r2SCAN+rVV10 predicts that amorphous B64N29H7 at 3.092 g/cm³ (remark: a learned potential made the glass) has an elastic modulus of 597.505 GPa, a ⟨CN⟩ of 4.698, an average distance between bonded atoms of 1.635 Å, a formation energy per atom of -0.327 eV per atom and a hydrostatic pressure of 26.043 GPa.